Simulation summary

Task: estimate the r²SCAN result for Y₄Pt₃Ga (Pmm2, no. 25) ((001) in-plane biaxial strain of -2%).
Answer: lattice constant a 3.740 Å, lattice constant b 4.326 Å, lattice constant c 10.94 Å, density 9.485 g/cm³, mean distance to the nearest neighbour 2.869 Å and shortest distance from Ga to its first shell of neighbours 2.737 Å

Q: What does r²SCAN give for GaAl₆NP₆ (Cm, no. 8)?
A: The lattice constant a is 16.25 Å, the lattice constant b is 3.763 Å and the lattice constant c is 9.209 Å.